## V6NiP (P3)
GGA-PBEsol results
unit-cell volume: 290.8 Å³
number of formula units Z: 3